Computed values

AuPd6Ba12 (Im-3)
functional: r2SCAN meta-GGA
total magnetic moment: 2.59 μB/formula unit